DFT results

We ran HISS on Ga2Sr3Se6 (I4/mmm) and found that its unit-cell volume is 600.0 Å³ and its number of formula units Z is 2.
We ran optB88-vdW on TaP (P-6m2) and found that its unit-cell volume (2 atoms) is 32.09 Å³.
We ran PET-MAD-S 1.6 (machine-learned potential) on ordered NiZr0.625Ti0.375 (I4/mmm) and found that its unit-cell volume is 488.6 Å³, its number of atoms in the cell is 32 and its volume per atom is 15.27 Å³.
We ran DFT-HSE06 on Al6Pt2CaSr (Amm2) and found that its unit-cell volume is 405.2 Å³, its number of formula units Z is 2 and its volume per atom is 20.26 Å³.
We ran DFT-r2SCAN on SnIrHfLi (F-43m) and found that its unit-cell volume (Z = 4) is 265.1 Å³.
We ran r2SCAN+rVV10 on C7H7NO5U (P-1) and found that its unit-cell volume is 429.7 Å³ and its number of formula units Z is 2.
We ran DFT-r2SCAN on Pt3VCa2Si4 (P-4m2) and found that its unit-cell volume (Z = 1) is 175.2 Å³.
When tetragonal Fe2BaAs2 is calculated with DFT-PBEsol, the unit-cell volume is 188.5 Å³ and the number of formula units Z is 2.
When AuNaC2 (P-6m2) is calculated with DFT-PBEsol, the unit-cell volume (4 atoms) is 86.44 Å³.
We ran DFT (LDA) on SbSCl (Pnma) and found that its unit-cell volume is 274.8 Å³ and its number of atoms in the cell is 12.
We ran B3LYP on Tl2Cu2SnS4 (Ibam) and found that its unit-cell volume (36 atoms) is 913.0 Å³ and its volume per atom is 25.36 Å³.
When AlCo2Ta2As (Ama2) is calculated with DFT-HSE06, the unit-cell volume is 722.0 Å³ and the number of atoms in the cell is 48.
We ran DFT-HSE06 on Al2GaAs3 (P63mc) and found that its unit-cell volume (12 atoms) is 275.4 Å³.
When Ca3MgPd2Cd4 (P4/mbm) is calculated with DFT-PBEsol, the unit-cell volume (Z = 2) is 446.4 Å³.
When MnZnGe (Amm2) is calculated with DFT-r2SCAN, the unit-cell volume is 289.8 Å³ and the number of atoms in the cell is 18.
When ordered W0.4Mo0.6C (P-6m2) is calculated with DFT-PBEsol, the unit-cell volume is 102.1 Å³, the number of atoms in the cell is 10 and the volume per atom is 10.21 Å³.